{"compound": "hcp rhenium", "space_group": "No. 194", "method": "DFT-r2SCAN", "lowest zone-centre optic mode frequency (negative when imaginary) [cm^-1]": 24.04}
{"compound": "TiAl3-type TaNi₃", "method": "DFT-r2SCAN", "electrical resistivity due to phonon scattering at 300 K in the direction of highest conductivity, calculated with r²SCAN [micro-ohm cm]": 8.89, "resistivity anisotropy ρ_max/ρ_min (r2SCAN)": 1.31, "phonon-limited resistivity at 77 K from the Ziman formula (r2SCAN) [micro-ohm cm]": 1.24, "temperature coefficient of resistivity (TCR) due to electron-phonon scattering at 300 K, calculated with r2SCAN [% per K]": 0.37, "Drude relaxation time at 300 K [fs]": 26.9, "unscreened plasma frequency ω_p from the r²SCAN functional [eV]": 4.34}